DFT results

Compound	Symmetry	System	Method	Remark	Result
Sr0.2Ti0.2O0.6 glass	-	Na interstitial (Na(i)), site-averaged, E_F at the VBM, referenced to bcc Na	DFT (r2SCAN)	the same calculation in HSE06 failed its lab check; a learned potential made the glass	formation energy of the defect with charge +1 -3.14 eV; formation energy of the defect with charge 0 0.11 eV
interface between Au (001) and ZnF2 (110) (rutile structure)	-	-	r2SCAN+rVV10	-	film–substrate separation 2.09 Å
Co(0001) on ZrO2(001) (baddeleyite structure)	-	-	r2SCAN+rVV10 with HSE06 band edges	-	n-type Schottky barrier 1.41 eV
W3TeSe5	Cm	-	hybrid DFT (HSE06)	-	calculated band gap 1.42 eV
Cu2InAlS4	I-42m	-	HSE06+SOC	-	σ_aa/τ at zero doping and T = 900 K 0.00013 ×10¹⁸ per Ω m s; intrinsic σ/τ along c at 900 K 0.00010 ×10¹⁸ per Ω m s
(01-12) YZr2N3 surface	P-3m1	-	RPBE	on (01−12), with the saddle 0.35 eV below the gas	activation barrier E_a for dissociating gaseous H2O on the surface, calculated with the RPBE functional 0.00 eV
VFe2	I4/mmm	-	DFT (r2SCAN)	-	interband ε_2 averaged over 800–2500 nm 31
Si0.3333O0.6667 glass	-	substitutional Re impurity at the Si site (Re(Si)), mean across sites	hybrid DFT (HSE06)	this method missed its lab check; a learned potential made the glass; HSE06 spreads holes too much in silica; often inside a band	ε_vert(+1→+2) − E_VBM -0.09 eV; vertical charge transition level below the CBM, charge +1 to +2 7.58 eV